r²SCAN run on YTaB4 (space group P6/mmm) finished: ε2^inter(0.5 eV) = 24, ε2^inter(0.75 eV) = 26, ε2^inter(1 eV) = 29, ε2^inter(1.25 eV) = 27, ε2^inter(1.5 eV) = 25, ε2^inter(2 eV) = 22
r²SCAN run on LiGa (space group Fd-3m) finished: ε2^inter(3 eV) = 29, ε2^inter(5 eV) = 4.3
r²SCAN run on orthorhombic Ga2Au3Cs (space group Pnma, no. 62) finished: ε2^inter(3 eV) = 9.5, ε2^inter(5 eV) = 4.5
r²SCAN run on orthorhombic Ru6Nb5Ge (space group Immm, no. 71) finished: ε2^inter(0.5 eV) = 59, ε2^inter(0.75 eV) = 42, ε2^inter(1 eV) = 39, ε2^inter(1.25 eV) = 38, ε2^inter(1.5 eV) = 37, ε2^inter(2 eV) = 34
r²SCAN run on monoclinic SnAg3Mg2 (space group P2/m, no. 10) finished: ε2^inter(0.5 eV) = 123, ε2^inter(0.75 eV) = 72, ε2^inter(1 eV) = 46, ε2^inter(1.25 eV) = 38, ε2^inter(1.5 eV) = 38, ε2^inter(2 eV) = 26
r²SCAN run on tetragonal Zn3La2Sr (space group P4/mmm, no. 123) finished: ε2^inter(0.5 eV) = 76, ε2^inter(0.75 eV) = 45, ε2^inter(1 eV) = 39, ε2^inter(1.25 eV) = 29, ε2^inter(1.5 eV) = 23, ε2^inter(2 eV) = 18
r²SCAN run on orthorhombic Bi2LaF11 (space group Ibam, no. 72) finished: ε2^inter(0.5 eV) = 17, ε2^inter(0.75 eV) = 8.4, ε2^inter(1 eV) = 5.2, ε2^inter(1.25 eV) = 0.65, ε2^inter(1.5 eV) = 0.16, ε2^inter(2 eV) = 0.00
r²SCAN run on rock-salt ZrN (space group Fm-3m) finished: ε2^inter(3 eV) = 0.55, ε2^inter(5 eV) = 4.0
r²SCAN+rVV10 run on tetragonal SnHgAg2Te4 (space group I-42m, no. 121) finished: ε2^inter(3 eV) = 7.1, ε2^inter(5 eV) = 8.9
r²SCAN run on orthorhombic GaIn5Ag6 (space group Immm, no. 71) finished: ε2^inter(0.5 eV) = 62, ε2^inter(0.75 eV) = 21, ε2^inter(1 eV) = 14, ε2^inter(1.25 eV) = 13, ε2^inter(1.5 eV) = 14, ε2^inter(2 eV) = 13
r²SCAN run on tetragonal Al2ZnZr (space group P4/mmm, no. 123) finished: ε2^inter(3 eV) = 17, ε2^inter(5 eV) = 14
r²SCAN run on rhombohedral SnZnPd4Sc2 (space group R-3m, no. 166) finished: ε2^inter(0.5 eV) = 84, ε2^inter(0.75 eV) = 55, ε2^inter(1 eV) = 37, ε2^inter(1.25 eV) = 21, ε2^inter(1.5 eV) = 18, ε2^inter(2 eV) = 6.4
r²SCAN run on ScHf2Ru3 (space group P4/mmm) finished: ε2^inter(0.5 eV) = 23, ε2^inter(0.75 eV) = 12, ε2^inter(1 eV) = 5.8, ε2^inter(1.25 eV) = 8.3, ε2^inter(1.5 eV) = 19, ε2^inter(2 eV) = 22
r²SCAN+rVV10 run on monoclinic La6As5S (space group C2/m, no. 12) finished: ε2^inter(0.5 eV) = 0.53, ε2^inter(0.75 eV) = 0.16, ε2^inter(1 eV) = 0.07, ε2^inter(1.25 eV) = 0.61, ε2^inter(1.5 eV) = 3.6, ε2^inter(2 eV) = 7.6
r²SCAN run on trigonal InZn2Au2Ca (space group P-3m1, no. 164) finished: ε2^inter(0.5 eV) = 73, ε2^inter(0.75 eV) = 41, ε2^inter(1 eV) = 26, ε2^inter(1.25 eV) = 20, ε2^inter(1.5 eV) = 21, ε2^inter(2 eV) = 17
r²SCAN run on monoclinic Pt5NiSc4 (space group C2/m, no. 12) finished: ε2^inter(3 eV) = 14, ε2^inter(5 eV) = 9.0
r²SCAN run on tetragonal AgPd4Sc5 (space group P4/mmm, no. 123) finished: ε2^inter(3 eV) = 5.1, ε2^inter(5 eV) = 12
r²SCAN run on orthorhombic AlIrCa (space group Pbcm, no. 57) finished: ε2^inter(3 eV) = 10, ε2^inter(5 eV) = 4.6
r²SCAN run on monoclinic NbZrY2N4 (space group P2/m, no. 10) finished: ε2^inter(0.5 eV) = 41, ε2^inter(0.75 eV) = 22, ε2^inter(1 eV) = 20, ε2^inter(1.25 eV) = 21, ε2^inter(1.5 eV) = 11, ε2^inter(2 eV) = 4.7
r²SCAN run on tetragonal Al4GaAu2La (space group P4/nmm, no. 129) finished: ε2^inter(0.5 eV) = 49, ε2^inter(0.75 eV) = 43, ε2^inter(1 eV) = 29, ε2^inter(1.25 eV) = 20, ε2^inter(1.5 eV) = 13, ε2^inter(2 eV) = 16
r²SCAN+rVV10 run on orthorhombic Sc4SbTe3 (space group Cmmm, no. 65) finished: ε2^inter(3 eV) = 7.1, ε2^inter(5 eV) = 8.2
r²SCAN run on cubic Mn4CoCuS8 (space group F-43m, no. 216) finished: ε2^inter(0.5 eV) = 51, ε2^inter(0.75 eV) = 22, ε2^inter(1 eV) = 12, ε2^inter(1.25 eV) = 8.9, ε2^inter(1.5 eV) = 7.1, ε2^inter(2 eV) = 7.2
r²SCAN run on monoclinic BiPd8Mg2 (space group C2/m, no. 12) finished: ε2^inter(3 eV) = 10, ε2^inter(5 eV) = 6.0
r²SCAN run on tetragonal Zn4PdRh3 (space group P4/mmm, no. 123) finished: ε2^inter(3 eV) = 11, ε2^inter(5 eV) = 5.2